Computed values

When the CoTc–a-HfSiO₄ interface is calculated with DFT-r2SCAN (remark: a learned potential made the glass; this method failed a lab check: effective work function on HfO₂), the effective work function (EWF) is 4.462 eV. We ran DFT-r2SCAN on the Pt₃Ir–a-SiO₂ interface (remark: a learned potential made the glass) and found that its effective work function (EWF) is 5.15 eV, its work function of the metal surface exposed by separating the interface is 5.37 eV and its work of separation W_sep without relaxation is 0.464 J m-2. When crystalline W3TiN4 on amorphous HfSiO4 with 2 O/nm² between them is calculated with DFT-r2SCAN (remark: a learned potential made the glass; this method failed its lab check), the effective work function (EWF) is 4.485 eV. When the Mn₃Fe–a-HfO₂ interface is calculated with DFT-r2SCAN (remark: a learned potential made the glass; this method failed a lab check: effective work function on HfO₂), the effective work function (EWF) is 4.028 eV. When the crystalline Rh–a-ZrO₂ interface, with 7 interfacial O atoms per nm² is calculated with DFT-r2SCAN (remark: a learned potential made the glass; this method failed its lab check), the effective work function (EWF) is 5.990 eV. We ran DFT-r2SCAN on the crystalline Cu–a-HfSiO₄ interface (remark: a learned potential made the glass; this method failed its lab check) and found that its effective work function (EWF) is 4.870 eV. We ran DFT-r2SCAN on the crystalline Ta₃Ir–a-Al₂O₃ interface, with 2 interfacial O atoms per nm² (remark: a learned potential made the glass; this method failed its lab check) and found that its effective work function (EWF) is 4.164 eV. We ran DFT-r2SCAN on the crystalline Ir₃Nb–a-Al₂O₃ interface, with 2 interfacial O atoms per nm² (remark: a learned potential made the glass; this method failed its lab check) and found that its effective work function (EWF) is 5.105 eV. We ran DFT-r2SCAN on Mn3La on amorphous ZrO2 (remark: a learned potential made the glass; this method failed a lab check: effective work function on HfO₂) and found that its effective work function (EWF) is 3.553 eV. When the HfTi–a-ZrO₂ interface is calculated with DFT-r2SCAN (remark: a learned potential made the glass; this method failed a lab check: effective work function on HfO₂), the effective work function (EWF) is 3.685 eV.